Computed values

spin-polarised G0W0 from r²SCAN (with r²SCAN+U's spin-orbit coupling added) run on YCrTeO6 (P-31c), start: r²SCAN finished: fundamental gap from one-shot GW on top of r2SCAN with SOC included = 4.32 eV, exchange splitting of the conduction band edge from G0W0 on top of r2SCAN including spin-orbit coupling = 0.00 eV, onset of unoccupied d states measured from the conduction band bottom (G0W0+SOC, r2SCAN starting point) = 0.33 eV